{"compound": "Sc3PtAl3Ge2", "space_group": "P-62m, No. 189", "method": "r²SCAN", "Fermi-level DOS projected onto Sc 3d orbitals (per eV per Sc atom)": 0.77, "Fermi-level DOS projected onto Pt 5d orbitals (per eV per Pt atom)": 0.29, "Fermi-level DOS projected onto Al 3p orbitals (per eV per Al atom)": 0.26, "Fermi-level DOS projected onto Ge 4s orbitals (per eV per Ge atom)": 0.027, "Fermi-level DOS projected onto Ge 4p orbitals (per eV per Ge atom)": 0.13}
{"compound": "Cd4ZnSeTe4", "space_group": "R3m, No. 160", "method": "HSE06", "computed VBM–CBM gap [eV]": 1.3}
{"compound": "Cu2HgSiTeS3", "space_group": "Cm, No. 8", "system": "Li at the Hg position (Li_Hg), in the growth that favours it most", "method": "r²SCAN with HSE06 band edges", "remark": "further charges may be stable", "formation energy (charge -1, Fermi level at VBM) [eV]": 0.29}
{"compound": "In2PbSnBi2", "space_group": "P-6m2, No. 187", "method": "r²SCAN", "formation enthalpy [eV per atom]": 0.1}
{"compound": "Rb3Y3PuTe8", "space_group": "R-3m, No. 166", "method": "r²SCAN+rVV10", "E above hull [meV/atom]": 44, "cohesive energy [eV per atom]": 4.15, "theoretical density [g/cm³]": 5.09, "formation enthalpy with spin-orbit coupling [eV per atom]": -1.529}
{"compound": "amorphous Si20Te67.2Se12.8", "method": "a learned potential", "mass per unit volume [g/cm³]": 4.639, "total atomic number density [atoms/nm³]": 27.534, "mean number of nearest neighbours per atom": 2.499}
{"compound": "CdUO4", "space_group": "Cmmm", "system": "electrons", "method": "HSE06 with spin–orbit coupling", "Seebeck coefficient α for a doping density of 1e+18/cm³ at 600 K [μV/K]": -845, "Seebeck coefficient α for a doping density of 1e+19/cm³ at 600 K [μV/K]": -647, "Seebeck coefficient α for a doping density of 1e+20/cm³ at 600 K [μV/K]": -449, "Seebeck coefficient α for a doping density of 1e+21/cm³ at 600 K [μV/K]": -249}
{"compound": "Cs4PH2I3", "space_group": "Fmm2, No. 42", "system": "(111)-oriented surface", "method": "r²SCAN", "surface energy γ [J m-2]": 0.1}